r2SCAN+rVV10 predicts that tetragonal Ba3GeS5 [I4/mcm] (at a temperature of 300 K) has a cubic forces at classical thermal displacements percent of harmonic of 20, a four phonon percent of heat carrying phonons scattering of 19 and a tunnelling percent of conductivity of 28. HSE06+SOC predicts that holes in the valence band of monoclinic Sr6SeS5 [C2/m] has a Seebeck coefficient at 600 K (doping 1e+18 per cm³) of 633 μV/K, a Seebeck coefficient at 600 K (doping 1e+19 per cm³) of 435 μV/K, a Seebeck coefficient at 600 K (doping 1e+20 per cm³) of 246 μV/K and a Seebeck coefficient at 600 K (doping 1e+21 per cm³) of 106 μV/K. r2SCAN predicts that tetragonal CaMg2AsN [P4/mmm] has a mean Bader basin volume (Ca) of 12.2 Å³, a mean Bader basin volume (Mg) of 6.3 Å³, a mean Bader basin volume (As) of 40.2 Å³ and a mean Bader basin volume (N) of 20.4 Å³. r2SCAN+U predicts that rhombohedral BaFe2Nb2(PO4)6 [R3] has an energy above hull of 17 meV/atom and a density of 3.49 g/cm³.